{"formula": "Cu2La3", "sg": "I4/mmm", "xc": "r2SCAN meta-GGA", "unit cell volume [Å³]": 268.6, "number of formula units Z": 2, "volume per atom [Å³]": 26.86}
{"formula": "Li3NbO4 (lithium orthoniobate)", "sg": "C2/m", "xc": "HISS", "unit cell volume (Z = 2) [Å³]": 147.2}
{"formula": "Ti2CN", "sg": "R-3m", "xc": "PET-MAD-S 1.6 (machine-learned potential)", "unit cell volume (hexagonal axes) [Å³]": 118.4, "number of formula units Z": 3, "volume per atom [Å³]": 9.868}
{"formula": "CaO6PbTi2", "sg": "R3", "xc": "r2SCAN meta-GGA", "unit cell volume (hexagonal axes) [Å³]": 357.9, "number of formula units Z": 3}
{"formula": "Br12Mg5Sn", "sg": "C2/m", "xc": "r²SCAN+rVV10", "unit cell volume [Å³]": 999.4, "number of formula units Z": 2}
{"formula": "B6BeCr2", "sg": "P6/mmm", "xc": "r2SCAN meta-GGA", "unit cell volume [Å³]": 68.49, "number of atoms in the cell": 9, "volume per atom [Å³]": 7.610}
{"formula": "N8Ta5Zr3", "sg": "Amm2", "xc": "HSE06 hybrid DFT", "unit cell volume (Z = 2) [Å³]": 350.0}
{"formula": "CaInGe", "sg": "P-62m", "xc": "r2SCAN meta-GGA", "unit cell volume [Å³]": 220.9, "number of formula units Z": 3}
{"formula": "MgBeZn2Se4", "sg": "I-42m", "xc": "N12-SX", "unit cell volume [Å³]": 353.3, "number of formula units Z": 2}
{"formula": "FeNi3", "sg": "P63/mmc", "xc": "r2SCAN meta-GGA", "unit cell volume (8 atoms) [Å³]": 86.64}
{"formula": "Hf2O8PbSi", "sg": "Imm2", "xc": "PET-OMat-S (machine-learned potential)", "unit cell volume [Å³]": 286.3, "number of atoms in the cell": 24, "volume per atom [Å³]": 11.93}
{"formula": "Ag2Cu", "sg": "I4/mmm", "xc": "SCAN", "unit cell volume (Z = 2) [Å³]": 90.95}
{"formula": "pyrite-type ruthenium dioxide", "xc": "GGA-PBEsol", "unit cell volume [Å³]": 111.9, "number of atoms in the cell": 12}
{"formula": "SbSeCl", "sg": "C2/m", "xc": "HSE06+D3", "unit cell volume (12 atoms) [Å³]": 339.0}
{"formula": "MoNiO9P2Zn", "sg": "Pnma", "xc": "r²SCAN+U", "unit cell volume (Z = 4) [Å³]": 674.2}
{"formula": "YBr (yttrium monobromide)", "sg": "P-3m1", "xc": "vdW-DF-cx", "unit cell volume (Z = 2) [Å³]": 118.1}